DFT results

Compound  Symmetry  Case  Functional  Result
CuAl₀.₈₇₅In₀.₁₂₅S₂  I4̄2d  random solid solution  DFT-HSE06  gaps to the conduction edge at other points (zone-boundary point k = (0, 0, 1)) 3.23 eV
Cu2MgSiSe3S  Pmn21  random alloy  DFT-HSE06  gaps to the conduction edge at other points (near k = (0, 0, 0.39)) 2.66 eV
GaSb₀.₈₈₉As₀.₁₁₁  F4̄3m  random solid solution  DFT-HSE06  gaps to the conduction edge at other points (L) 1.05 eV